CaSn2N2 [R-3m] by r2SCAN and r2SCAN+rVV10 → maximum polar-mode LO frequency ω_LO 573 cm^-1
Tl3SbS4 [P-1] by r2SCAN and r2SCAN+rVV10 → maximum polar-mode LO frequency ω_LO 382 cm^-1
BaThBr6 [Pmma] by r2SCAN and r2SCAN+rVV10 → maximum polar-mode LO frequency ω_LO 182 cm^-1
BaAu2(SO4)4 [C2/m] by r2SCAN → maximum polar-mode LO frequency ω_LO 1341 cm^-1
As2Se2S [C2/m] by r2SCAN and r2SCAN+rVV10 → maximum polar-mode LO frequency ω_LO 351 cm^-1
Sn3F8 [P21/c] by r2SCAN and r2SCAN+rVV10 → maximum polar-mode LO frequency ω_LO 605 cm^-1
Ag2CrS2F [P-3m1] by r2SCAN and PBEsol+U → maximum polar-mode LO frequency ω_LO 342 cm^-1
KNaV2O6 [C2/c] by r2SCAN → maximum polar-mode LO frequency ω_LO 1018 cm^-1
Sc3IrO6 [R-3] by r2SCAN → maximum polar-mode LO frequency ω_LO 698 cm^-1
MgIn2F8 [C2/m] by r2SCAN → maximum polar-mode LO frequency ω_LO 691 cm^-1
Ba3SnTeS4 [Cmcm] by r2SCAN and r2SCAN+rVV10 → maximum polar-mode LO frequency ω_LO 412 cm^-1
Sr3In2F12 [P4/mbm] by r2SCAN → maximum polar-mode LO frequency ω_LO 490 cm^-1
Tb3CuSiS7 [P63] by r2SCAN → maximum polar-mode LO frequency ω_LO 574 cm^-1
Sr3YRhO6 [R-3c] by r2SCAN → maximum polar-mode LO frequency ω_LO 600 cm^-1
CuGaAl4Se8 [P-42m] by r2SCAN → maximum polar-mode LO frequency ω_LO 424 cm^-1
SnSe2 [Fd-3m] by r2SCAN and r2SCAN+rVV10 → maximum polar-mode LO frequency ω_LO 245 cm^-1
AgO [P21/c] by r2SCAN → maximum polar-mode LO frequency ω_LO 570 cm^-1
6H hexagonal perovskite Ba3Cr2MoO9 by r2SCAN+U and HSE06 → maximum polar-mode LO frequency ω_LO 724 cm^-1
Ba2Mg3H10 [C2/m] by r2SCAN → maximum polar-mode LO frequency ω_LO 1412 cm^-1
ordered Ga0.25Al0.75N [Pmn21] by r2SCAN → maximum polar-mode LO frequency ω_LO 888 cm^-1
NaSbP2S6 [P21] by r2SCAN → maximum polar-mode LO frequency ω_LO 686 cm^-1
Mg2CoF6 [R3] by r2SCAN+U and HSE06 → maximum polar-mode LO frequency ω_LO 595 cm^-1
TiSn6F16 [C2/c] by r2SCAN and r2SCAN+rVV10 → maximum polar-mode LO frequency ω_LO 615 cm^-1